DFT results

compound	method	remark	film's out-of-plane static permittivity
Pca21 HfO2(100) on Fm-3m Cu(100)	r2SCAN+rVV10	this method missed its lab check	18.5